PET-MAD-S 1.6 (machine-learned potential) predicts that tetragonal InNa₅F₈ (I4̄) has a unit cell volume (Z = 2) of 321.0 Å³.

r²SCAN gives NaLiMnI4 (I-4) a unit cell volume of 575.2 Å³ and a number of atoms in the cell of 14.

MACE-MPA-0 (machine-learned potential) predicts that monoclinic Si₇C (Pm) has a volume of the conventional unit cell of 141.5 Å³ and a number of atoms in the cell of 8.

r²SCAN predicts that Ti4IrCu (P4/mmm) has a cell volume V of 92.04 Å³, a number of formula units Z of 1 and a volume per atom of 15.34 Å³.

PET-OMAD-S (machine-learned potential) predicts that SnCd3Te4 (I-42m) has a unit cell volume of 589.1 Å³ and a number of atoms in the cell of 16.

r²SCAN predicts that tetragonal Au₅Fr₈S (I4̄) has a unit cell volume (Z = 2) of 1287 Å³.

GAM predicts that hexagonal CuNiSr₂P₂ (P6̄m2) has a conventional cell volume (6 atoms) of 124.0 Å³.

DFT-LDA predicts that tetragonal KCsH₂ (P4/mmm) has a unit cell volume of 100.1 Å³ and a number of formula units Z of 1.